Calculated properties

According to r²SCAN+rVV10, LaLuS3 (space group No. 63) has a density of 5.83 g/cm³, an E_hull (compound itself excluded from the hull) of -18 meV per atom and a cohesive energy per atom of 6.08 eV per atom.

At the PBEsol level, the (11-20) surface of BiSb (space group R3m) (11.1 Å film) shows a surface electron affinity of 4.32 eV.

According to r2SCAN, Na3(HPO4)(H2PO4) (space group No. 1) has a density of 2.27 g/cm³, an E_hull (compound itself excluded from the hull) of 37 meV per atom and a cohesive energy per atom of 4.49 eV per atom.

According to HSEsol, Mg2AsCl (space group R3m) (+0.75% uniaxial strain along [0001]) has a calculated VBM–CBM gap of 0.54 eV.

At the r2SCAN level, Ti8N5 (space group No. 115) shows a density of 5.02 g/cm³, an E_hull (compound itself excluded from the hull) of 44 meV per atom, a cohesive energy per atom of 6.31 eV per atom and a N(E_F) of 0.49 per eV per atom.

According to PBEsol, SbInS2 (space group No. 187) has a minimum optical phonon frequency ω_min at the Γ point (imaginary modes negative) of -38.87 cm^-1.

According to r2SCAN, YbNiC2 (space group No. 38) has a bulk elastic modulus of 141 GPa.

At the SCAN level, MoZrTiN3 (space group No. 107) shows a D(E) averaged from about 0.2 eV below to about 0.2 eV above E_F of 0.450 states/eV per atom.

According to PBEsol, Ni3InSnS2 (space group No. 166) has an intrinsic resistivity at 300 K of 26.6 μΩ cm.

At the PBEsol level, ZrIr3 (space group Pm-3m) (on the lattice of TaIr3) shows a D(E) averaged from about 0.2 eV below to about 0.2 eV above E_F of 0.645 states/eV per atom and an average Fermi velocity of 5.521 10⁵ m/s.

At the r2SCAN level, LaPtPb (space group No. 194) shows a modulus of rigidity of 27 GPa and an elastic modulus (E) of 73 GPa.

At the r2SCAN level, CaZn3O4 (space group No. 6) shows an enthalpy of formation of -1.95 eV per atom.

According to mBJ, rhombohedral LaGaO3 (space group R-3c) (remark: doubtful) has a m_h* (harmonic average over directions) of 1.404 m_0.

At the r²SCAN+rVV10 level, Zr2VCN2 (space group No. 156) shows a D(E) averaged from about 0.2 eV below to about 0.2 eV above E_F of 0.389 states/eV per atom.

At the r2SCAN level, Na2TaNbS4 (space group No. 187) shows a density of 5.24 g/cm³, an E_hull (compound itself excluded from the hull) of 0 meV per atom and a cohesive energy per atom of 4.95 eV per atom.

According to VASP (PBE, rigid bands), CN|Si4|CN at −0.48% strain with 25×10¹² holes per cm² has a Stark shift ΔE_g of -36 meV, a gate bias (V_G) of -6.38 V and a capacitive effective thickness of 1.82 nm.